Q: What does DFT (r2SCAN) give for MnNi4 in I4/m?
A: The total spin moment per formula unit is 6.46 μB.

Task: estimate the DFT-PBEsol result for NaIn₂ in Cmcm.
Answer: total spin moment 0.00 μB per formula unit

Q: What does r²SCAN+rVV10 give for K2TiNiH6 in P4/mmm (remark: the magnetic order is undecided)?
A: The total magnetic moment is 1.10 μB/formula unit.

Q: What does DFT (LDA) give for Mn₃Fe₃Ni₂ in P4mm (remark: another spin order may be lower)?
A: The magnetic moment is 4.82 μB per formula unit.

Task: estimate the DFT (r2SCAN) result for Ti₆Hg₂B in P-3m1.
Answer: magnetic moment per formula unit 5.37 μB

Q: What does DFT (r2SCAN) give for LiBa₂RuO₆ in Fm-3m?
A: The total magnetic moment is 1.0 μB per formula unit.

Task: estimate the r²SCAN+U result for Zn2Mo3O8 in P63mc.
Answer: magnetic moment 0.00 μB/formula unit

Task: estimate the r²SCAN+D4 result for GeAs₂Te₄ in R-3m.
Answer: total spin moment 0.00 μB/formula unit